Computed values

compound  symmetry  theory  result  experiment
Y6ZnIn  I4/mmm  DFT (r2SCAN)  E above hull 54 meV per atom; cohesive energy (E_coh) 3.81 eV per atom; DOS at E_F 0.51 per eV per atom; bare Sommerfeld coefficient 9.60 mJ/(mol K²); mass density 5.10 g/cm^3  -
Zr5ZnBi3  P63/mcm  DFT (r2SCAN)  E above hull 0.0 meV per atom; cohesive energy (E_coh) 4.60 eV per atom; DOS at E_F 0.44 per eV per atom; bare Sommerfeld coefficient 9.36 mJ/(mol K²); mass density 9.58 g/cm^3; formation energy with SOC -0.484 eV per atom  -
Ru2PtGa3  Cmmm  DFT (r2SCAN)  E above hull 0.0 meV per atom; cohesive energy (E_coh) 4.96 eV per atom; DOS at E_F 0.21 per eV per atom; bare Sommerfeld coefficient 2.94 mJ/(mol K²); mass density 12.17 g/cm^3; formation energy with SOC -0.485 eV per atom  -
MgNiAl4  Cmcm  DFT (r2SCAN)  E above hull 29 meV per atom; cohesive energy (E_coh) 3.71 eV per atom; DOS at E_F 0.30 per eV per atom; bare Sommerfeld coefficient 4.20 mJ/(mol K²); mass density 3.26 g/cm^3  -
La2YRh2  P4/mbm  DFT (r2SCAN)  E above hull 77 meV per atom; cohesive energy (E_coh) 5.22 eV per atom; DOS at E_F 0.88 per eV per atom; bare Sommerfeld coefficient 10.35 mJ/(mol K²); mass density 7.56 g/cm^3  -
In2Se3  R-3c  r2SCAN+rVV10  E above hull 23 meV per atom; cohesive energy (E_coh) 3.33 eV per atom; DOS at E_F 0.006 per eV per atom; bare Sommerfeld coefficient 0.070 mJ/(mol K²); mass density 6.08 g/cm^3  In2Se3 (phase not stated): cohesive energy = 3.05 eV per atom (heats of formation), density = 5.67 g/cm³ (300 K)
Ba2Au6SnSb  C2/m  DFT (r2SCAN)  E above hull 115 meV per atom; cohesive energy (E_coh) 3.56 eV per atom; DOS at E_F 0.36 per eV per atom; bare Sommerfeld coefficient 8.6 mJ/(mol K²); mass density 10.53 g/cm^3; formation energy with SOC -0.514 eV per atom  -
Ta6VOs  I4/mmm  DFT (r2SCAN)  E above hull 19 meV per atom; cohesive energy (E_coh) 7.77 eV per atom; DOS at E_F 0.76 per eV per atom; bare Sommerfeld coefficient 14.24 mJ/(mol K²); mass density 16.29 g/cm^3; formation energy with SOC -0.213 eV per atom  -
TiRhIrCu  Pmmm  DFT (r2SCAN)  E above hull 49 meV per atom; cohesive energy (E_coh) 5.86 eV per atom; DOS at E_F 0.81 per eV per atom; bare Sommerfeld coefficient 7.60 mJ/(mol K²); mass density 12.44 g/cm^3; formation energy with SOC -0.570 eV per atom  -
YZr2RhPt2Zn3  Amm2  DFT (r2SCAN)  E above hull 62 meV per atom; cohesive energy (E_coh) 4.91 eV per atom; DOS at E_F 0.75 per eV per atom; bare Sommerfeld coefficient 16.02 mJ/(mol K²); mass density 9.93 g/cm^3; formation energy with SOC -0.832 eV per atom  -
FeRh12B6  Im-3  DFT (r2SCAN)  E above hull 54 meV per atom; cohesive energy (E_coh) 5.91 eV per atom; DOS at E_F 0.47 per eV per atom; bare Sommerfeld coefficient 21.1 mJ/(mol K²); mass density 10.36 g/cm^3  -
HfNiZnAl  F-43m  DFT (r2SCAN)  E above hull 96 meV per atom; cohesive energy (E_coh) 4.45 eV per atom; DOS at E_F 0.34 per eV per atom; bare Sommerfeld coefficient 3.16 mJ/(mol K²); mass density 9.30 g/cm^3; formation energy with SOC -0.434 eV per atom  -
ordered CaPt2Ga1.5Al0.5  P-4m2  DFT (r2SCAN)  E above hull 0.0 meV per atom; cohesive energy (E_coh) 4.90 eV per atom; DOS at E_F 0.41 per eV per atom; bare Sommerfeld coefficient 4.85 mJ/(mol K²); mass density 9.85 g/cm^3; formation energy with SOC -0.976 eV per atom  -
Fe5Ni2Pt  I4/mmm  DFT (r2SCAN)  E above hull 29 meV per atom; cohesive energy (E_coh) 4.92 eV per atom; DOS at E_F 0.59 per eV per atom; bare Sommerfeld coefficient 11.12 mJ/(mol K²); mass density 10.1 g/cm^3; formation energy with SOC -0.131 eV per atom  -
BaYPdSe3  Pnma  r2SCAN+rVV10  E above hull 48 meV per atom; cohesive energy (E_coh) 4.96 eV per atom; DOS at E_F 0.20 per eV per atom; bare Sommerfeld coefficient 2.82 mJ/(mol K²); mass density 5.91 g/cm^3  -
Mg6AgIn  P-6m2  DFT (r2SCAN)  E above hull 19 meV per atom; cohesive energy (E_coh) 2.04 eV per atom; DOS at E_F 0.29 per eV per atom; bare Sommerfeld coefficient 5.52 mJ/(mol K²); mass density 3.65 g/cm^3  -